According to HSE06 + spin-orbit coupling, electron carriers in BaSr3Ti4O12 in P4/mmm, #123 has a 600 K Seebeck coefficient when doped to 1e+18 carriers per cubic centimeter of -692 μV/K, a 600 K Seebeck coefficient when doped to 1e+19 carriers per cubic centimeter of -494 μV/K, a 600 K Seebeck coefficient when doped to 1e+20 carriers per cubic centimeter of -300 μV/K and a 600 K Seebeck coefficient when doped to 1e+21 carriers per cubic centimeter of -128 μV/K. According to r2SCAN + spin-orbit coupling, electrons in wurtzite AlAs in P63mc has a 600 K Seebeck coefficient when doped to 1e+18 carriers per cubic centimeter of -679 μV/K, a 600 K Seebeck coefficient when doped to 1e+19 carriers per cubic centimeter of -481 μV/K, a 600 K Seebeck coefficient when doped to 1e+20 carriers per cubic centimeter of -285 μV/K and a 600 K Seebeck coefficient when doped to 1e+21 carriers per cubic centimeter of -110 μV/K.